Compound	Space group	Case	Functional	Remark	Result
HSn	P-3m1	-	rev-vdW-DF2	-	volume 24 Å3/atom
GaInO4Zn	P2/m	F_i defect, compositionally ordered alloy	hybrid DFT (HSE06)	F_i can rearrange into a lower defect	(-/0) acceptor level above the valence band 0.90 eV; (-/0) acceptor level below the conduction band 2.08 eV
Br5CdCs2Li	Cmc21	-	r²SCAN+rVV10	-	mh* (∥ a) 1.5 m_0; hole eff. mass (c direction) 34 m_0
O7RuY3	Amm2	-	hybrid DFT (HSE06)	-	optical dielectric constant 5.04; n 2.24; optical anisotropy Δn 0.052; electronic zero-frequency reflectivity R(0) 0.147; electronic dipole polarizability 19.2 Å³ per formula unit